DFT results

| compound | symmetry | functional | cell volume (10 atoms) [Å³] |
|---|---|---|---|
| Ti2Se3 | P21/m | PBEsol | 194.4 |